DFT results

| Compound | Symmetry | Theory | Total magnetic moment per formula unit [μB] |
|---|---|---|---|
| C14 LuMg2 | P63/mmc | r²SCAN | 0.00 |
| SrSO₄ | I4₁/amd, No. 141 | GGA-PBE | 0.00 |
| EuTi₂Bi₂O | P4/mmm, No. 123 | r²SCAN | 0.00 |
| ThPd2Ge2 | P4/nmm | r²SCAN | 0.00 |